Simulation summary

CuHgBe₂InTe₅ (space group P1) / HSE06 hybrid DFT / unit cell volume (Z = 1): 277.0 Å³
Lu2W3O12 (space group Pbcn) / r2SCANh / unit cell volume: 1373 Å³ / number of atoms in the cell: 68
Tl₃TaS₄ (space group I4̄3m) / WC / unit cell volume (16 atoms): 435.3 Å³
delafossite CoPdO₂ (space group R3̄m) / DFT (PBEsol) / unit cell volume (hexagonal axes): 120.8 Å³ / number of formula units Z: 3
GaAlPSb (space group P4̄m2) / r2SCAN meta-GGA / unit cell volume: 196.0 Å³ / number of formula units Z: 2
La₃₂CTe₂₃ (space group I4̄) / r2SCAN+rVV10 / unit cell volume: 3491 Å³ / number of atoms in the cell: 112
BaCaCu (space group P2₁/m) / r2SCAN meta-GGA / unit cell volume: 227.4 Å³ / number of atoms in the cell: 6 / volume per atom: 37.90 Å³
MgN₆ (space group Fddd) / r2SCAN meta-GGA (remark: doubtful: two programs disagree under PBEsol) / unit cell volume: 961.8 Å³ / number of atoms in the cell: 56
Sr₃Au₃Al (space group C2/m) / r2SCAN meta-GGA / unit cell volume: 770.0 Å³ / number of atoms in the cell: 28
AgZnInS₃ (space group P1) / PET-OMAD-S (machine-learned potential) / unit cell volume: 133.3 Å³ / number of atoms in the cell: 6 / volume per atom: 22.22 Å³
Mg2AlSi (space group P21/m) / r2SCAN meta-GGA / unit cell volume: 151.9 Å³ / number of formula units Z: 2
LaIr₃ (space group R3̄m) / DFT (PBEsol) / unit cell volume (hexagonal axes, 36 atoms): 652.0 Å³